rhombohedral Rb3Sc3ZrSe8 (space group #166); r²SCAN+rVV10 shifted to the HSE06 gap; index of refraction at 589 nm for light polarized perpendicular to the c-axis: 3.00; refractive index n in the crystallographic c direction at λ = 589 nm: 2.48
Sr2EuCu2GaO7 (space group Ima2); r²SCAN shifted to the HSE06 gap; a-axis refractive index at 589 nm: 2.03; refractive index n_b at 589 nm: 2.65; refractive index n in the crystallographic c direction at λ = 589 nm: 2.61
monoclinic CsSnBrF2 (space group #8); r²SCAN+rVV10 shifted to the HSE06 gap; refractive index for 589 nm light polarised at an angle of 50° to the a-axis: 1.76; refractive index n_b at 589 nm: 1.82; principal refractive index at 589 nm (axis inclined 30° to c): 1.96
orthorhombic Li2NiO2; r²SCAN+U shifted to the HSE06 gap; a-axis refractive index at 589 nm: 2.08; refractive index n_b at 589 nm: 1.89; refractive index n in the crystallographic c direction at λ = 589 nm: 1.99
tetragonal NaZnVO4 (space group #82); r²SCAN shifted to the HSE06 gap; index of refraction at 589 nm for light polarized perpendicular to the c-axis: 1.83; refractive index n in the crystallographic c direction at λ = 589 nm: 1.84
rhombohedral MgMn5O7F (space group #160); r²SCAN+U shifted to the HSE06 gap; index of refraction at 589 nm for light polarized perpendicular to the c-axis: 2.26; refractive index n in the crystallographic c direction at λ = 589 nm: 2.14
rhombohedral Rb3Tl3CaBr8 (space group #166); r²SCAN+rVV10 shifted to the HSE06 gap; index of refraction at 589 nm for light polarized perpendicular to the c-axis: 1.85; refractive index n in the crystallographic c direction at λ = 589 nm: 1.82
rhombohedral Ba7EuIr2O12 (space group #155); r²SCAN shifted to the HSE06 gap; index of refraction at 589 nm for light polarized perpendicular to the c-axis: 2.01; refractive index n in the crystallographic c direction at λ = 589 nm: 0.54
trigonal RbK3(TeO3)2 (space group #150); r²SCAN shifted to the HSE06 gap; index of refraction at 589 nm for light polarized perpendicular to the c-axis: 1.77; refractive index n in the crystallographic c direction at λ = 589 nm: 1.67
monoclinic CsV(C2O4)2·6H2O (space group #12); r²SCAN+U+rVV10 shifted to the HSE06 gap; refractive index for 589 nm light polarised at an angle of 16° to the a-axis: 1.48; refractive index n_b at 589 nm: 1.55; principal refractive index at 589 nm (axis inclined 27° to c): 1.71
trigonal WMoTe2Se2 (space group #156); r²SCAN+rVV10 shifted to the HSE06 gap; index of refraction at 589 nm for light polarized perpendicular to the c-axis: 5.09; refractive index n in the crystallographic c direction at λ = 589 nm: 3.75
monoclinic CsRb(NH2)2 (space group #6); r²SCAN+rVV10 shifted to the HSE06 gap; refractive index n_b at 589 nm: 1.64; RI at 589 nm (close to the ab-plane normal): 1.67; refractive index for 589 nm light polarised at an angle of 4° to the a-axis: 1.74